Computed values

Al$_4$RuCo$_3$ in P4/mmm
functional: r²SCAN + SOC
anisotropy energy E$_{ani}$: 0.037 meV per magnetic atom

CrP2S6 in R3
functional: r²SCAN + SOC
anisotropy energy E$_{ani}$: -0.0025 meV per magnetic atom
total spin magnetisation (μ₀M_spin): 0.13 T

FeVNb$_6$ in I4/mmm
functional: r²SCAN + SOC
anisotropy energy E$_{ani}$: 0.077 meV per magnetic atom